Compound; Space group; System; Theory; CBM depth below vacuum (semi-local functional) [eV]; Surface semi-local DFT ionization potential (IP) [eV]
Hg₂GeSe₄; #82; (001) surface; r2SCAN+rVV10; 4.72; 5.54